DFT results

- PtHfGe (Pnma): DFT-r2SCAN total spin moment 0.00 μB per formula unit